First-principles data

formula & symmetry & system & theory & remark & result \\
\hline
tetragonal Hf2 N2 O1 & I4/mmm & V$_{\mathrm{Hf}}$ center & HSE06 & - & transition level above valence band (+4/+2) 0.47 eV; transition level below conduction band (+4/+2) 2.56 eV; transition level above valence band (+2/+1) 1.43 eV; transition level below conduction band (+2/+1) 1.59 eV; transition level above valence band (+1/-3) 1.48 eV; transition level below conduction band (+1/-3) 1.54 eV \\
beta-Si3N4 & P63/m & Ge on Si's site next to Mg on Si's site & PBE0 & - & transition level above valence band (0/-1) 1.03 eV \\
orthorhombic Cu1 Er1 S2 & Pnma & V$_{\mathrm{S}}$ center, 4c lattice site at (0.3, 0.25, 0.26) in reduced coordinates & HSE06 & further charges may be stable; 4f levels left out & transition level above valence band (+2/0) 1.26 eV; transition level below conduction band (+2/0) 1.40 eV \\
monoclinic Ba2 Ga2 Mg1 P4 & C2/m & C$_{\mathrm{P}}$ center, 4i position, fractional coordinates 0.21, 0, 0.18 & r2SCAN with HSE06 band edges & - & transition level above valence band (+1/-1) 0.53 eV; transition level below conduction band (+1/-1) 0.38 eV \\